DFT results

amorphous germanium-arsenic-tellurium (33 at.% Ge, 17 at.% As and 50 at.% Te) | r2SCAN+rVV10 (remark: a learned potential made the glass; its conductivities tend to be high) | minimum thermal conductivity κ<sub>min</sub> at 300 K from the Cahill model 0.28 W/mK | Cahill–Pohl κ<sub>min</sub>(T → ∞) 0.29 W/mK | longitudinal wave velocity 2.44 km s⁻¹ | shear sound velocity 1.34 km s⁻¹
amorphous La<sub>21.4</sub>Si<sub>15.5</sub>O<sub>63.1</sub> | r2SCAN+rVV10 (remark: a learned potential made the glass) | minimum thermal conductivity κ<sub>min</sub> at 300 K from the Cahill model 0.79 W/mK | Cahill–Pohl κ<sub>min</sub>(T → ∞) 0.87 W/mK | longitudinal wave velocity 4.66 km s⁻¹ | shear sound velocity 2.33 km s⁻¹
amorphous SiC<sub>0.667</sub> (ρ = 2.266 g/cm³) | r2SCAN+rVV10 (remark: a learned potential made the glass) | minimum thermal conductivity κ<sub>min</sub> at 300 K from the Cahill model 1.3 W/mK | Cahill–Pohl κ<sub>min</sub>(T → ∞) 1.6 W/mK | longitudinal wave velocity 8.14 km s⁻¹ | shear sound velocity 5.29 km s⁻¹
amorphous Sn<sub>24.5</sub>Si<sub>5.6</sub>Zn<sub>4.9</sub>O<sub>65</sub> | r2SCAN+rVV10 (remark: a learned potential made the glass) | minimum thermal conductivity κ<sub>min</sub> at 300 K from the Cahill model 0.97 W/mK | Cahill–Pohl κ<sub>min</sub>(T → ∞) 1.1 W/mK | longitudinal wave velocity 5.27 km s⁻¹ | shear sound velocity 2.73 km s⁻¹